DFT results

- Co3H2K2O10V2 [C2/m]: r2SCAN+U 11 component of the elastic stiffness tensor in Voigt notation 95.2 GPa, 12 component of the elastic stiffness tensor in Voigt notation 35.5 GPa, 13 component of the elastic stiffness tensor in Voigt notation 46.3 GPa, 22 component of the elastic stiffness tensor in Voigt notation 138 GPa, 23 component of the elastic stiffness tensor in Voigt notation 54.3 GPa, 33 component of the elastic stiffness tensor in Voigt notation 156 GPa
- Na2H2P2O6·6H2O [C2/c]: r2SCAN+rVV10 11 component of the elastic stiffness tensor in Voigt notation 63.7 GPa, 12 component of the elastic stiffness tensor in Voigt notation 20.8 GPa, 13 component of the elastic stiffness tensor in Voigt notation 21.4 GPa, 22 component of the elastic stiffness tensor in Voigt notation 59.0 GPa, 23 component of the elastic stiffness tensor in Voigt notation 22.5 GPa, 33 component of the elastic stiffness tensor in Voigt notation 51.5 GPa
- Al4BaO8Sr [P-31m]: DFT (r2SCAN) 11 component of the elastic stiffness tensor in Voigt notation 202 GPa, 12 component of the elastic stiffness tensor in Voigt notation 93.1 GPa, 13 component of the elastic stiffness tensor in Voigt notation 55.0 GPa, 33 component of the elastic stiffness tensor in Voigt notation 153 GPa, 44 component of the elastic stiffness tensor in Voigt notation 47.9 GPa, 15 component of the elastic stiffness tensor in Voigt notation -1.3 GPa
- GaNbY [P4/nmm]: DFT (r2SCAN) 11 component of the elastic stiffness tensor in Voigt notation 128 GPa, 12 component of the elastic stiffness tensor in Voigt notation 113 GPa, 13 component of the elastic stiffness tensor in Voigt notation 44.9 GPa, 33 component of the elastic stiffness tensor in Voigt notation 141 GPa, 44 component of the elastic stiffness tensor in Voigt notation 55.3 GPa, 66 component of the elastic stiffness tensor in Voigt notation 82.3 GPa